First-principles data

## lithium indium sulfide (R-3m, #166)
PBEsol results
cell volume V (hexagonal axes, 12 atoms): 219.4 Å³

## PPbF7 (P-1, #2)
r2SCAN+rVV10+SOC results
cell volume V: 217.3 Å³
number of formula units Z: 2
volume per atom: 12.07 Å³